Within DFT-r2SCAN, BaGd2CuO5 in Pnma is found to have a ΔE<sub>hull</sub> of 0.0 meV per atom, a cohesive energy of 6.04 eV/atom and a density of 7.77 g/cc.